DFT results

Cr2Co9Ni in P4/mmm by r2SCAN + spin-orbit coupling => total spin magnetisation (μ₀M_spin) 0.73 T